DFT results

lanthanum dioxide carbonate (space group #15), n-type conduction | r2SCAN + spin-orbit coupling | Seebeck coefficient at 900 K (doping 1e+18 per cm³) -731 μV/K | Seebeck coefficient at 900 K (doping 1e+19 per cm³) -533 μV/K | Seebeck coefficient at 900 K (doping 1e+20 per cm³) -335 μV/K | Seebeck coefficient at 900 K (doping 1e+21 per cm³) -141 μV/K
PdCs2I2Cl4 (space group #139), n-type conduction | HSE06 + spin-orbit coupling | Seebeck coefficient at 900 K (doping 1e+18 per cm³) -646 μV/K | Seebeck coefficient at 900 K (doping 1e+19 per cm³) -449 μV/K | Seebeck coefficient at 900 K (doping 1e+20 per cm³) -256 μV/K | Seebeck coefficient at 900 K (doping 1e+21 per cm³) -76 μV/K
Mg2OS (space group #59), hole carriers | HSE06 + spin-orbit coupling | Seebeck coefficient at 900 K (doping 1e+18 per cm³) 707 μV/K | Seebeck coefficient at 900 K (doping 1e+19 per cm³) 509 μV/K | Seebeck coefficient at 900 K (doping 1e+20 per cm³) 310 μV/K | Seebeck coefficient at 900 K (doping 1e+21 per cm³) 116 μV/K
KAlB4H16 (space group #70), n-type conduction | r2SCAN + spin-orbit coupling | Seebeck coefficient at 900 K (doping 1e+18 per cm³) -756 μV/K | Seebeck coefficient at 900 K (doping 1e+19 per cm³) -558 μV/K | Seebeck coefficient at 900 K (doping 1e+20 per cm³) -360 μV/K | Seebeck coefficient at 900 K (doping 1e+21 per cm³) -166 μV/K
AgTlSe (space group #62), hole carriers | r2SCAN + spin-orbit coupling (remark: The undoped crystal's own electrons and holes change the coefficient by 10 μV/K or more up to 10¹⁸ per cm³ at 600 K and up to 10¹⁹ at 900 K, and the second set's often at heavier doping and lower temperature too. Those values, of which some even have their sign reversed, hang on the gap, and on giving electrons and holes the same relaxation time. r2SCAN usually makes a gap too narrow. HSE06 gives these bands a gap of 0.99 eV) | Seebeck coefficient at 900 K (doping 1e+18 per cm³) -16 μV/K | Seebeck coefficient at 900 K (doping 1e+19 per cm³) 485 μV/K | Seebeck coefficient at 900 K (doping 1e+20 per cm³) 341 μV/K | Seebeck coefficient at 900 K (doping 1e+21 per cm³) 162 μV/K
Ca3Rh(CN)3 (space group P63/m), holes | HSE06 + spin-orbit coupling | Seebeck coefficient at 900 K (doping 1e+18 per cm³) 666 μV/K | Seebeck coefficient at 900 K (doping 1e+19 per cm³) 605 μV/K | Seebeck coefficient at 900 K (doping 1e+20 per cm³) 408 μV/K | Seebeck coefficient at 900 K (doping 1e+21 per cm³) 205 μV/K